Calculated properties

According to r2SCAN meta-GGA, PbHfB2O6 (R-3) has a total spin moment per formula unit of 0.00 μB.

At the DFT (PBEsol) level, PtSi2 (Fm-3m) shows a magnetic moment per formula unit of 0.00 μB.

At the r2SCAN meta-GGA level, Ti35PtN36 (P4/mmm) shows a net moment per formula unit of 0.00 μB.

According to r²SCAN+U+rVV10, Mn2PbK3Cl9 (P-3m1) has a magnetic moment of 0.00 μB/formula unit.

According to r²SCAN+rVV10, Nb4CrS8 (R3m) (remark: the magnetic order is undecided) has a total magnetic moment of 2.81 μB/formula unit.

At the PBEsol+SOC level, orthorhombic CuGeO3 (Pmma) (remark: other calculations of this phase find no net moment) shows a M_tot of 0.98 μB per formula unit.

At the DFT (PBEsol) level, MnNiTe2 (R-3m) (remark: another spin order may be lower) shows a total spin moment of 3.31 μB per formula unit.

At the DFT-LDA level, BiP (Cmc21) shows a total spin moment per formula unit of 0.00 μB.

According to r2SCAN meta-GGA, AlCuCr (P4/nmm) has a M_tot of 0.00 μB per formula unit.

According to r2SCAN meta-GGA, Mn5Ge (Cmmm) (remark: doubtful) has a M_tot of 3.36 μB per formula unit.

According to DFT (PBEsol), InGe3Si6 (I-4m2) has a net moment of 0.00 μB/formula unit.

According to r2SCAN meta-GGA, KNa2Nb2O14P3 (Cc) has a magnetic moment of 0.00 μB per formula unit.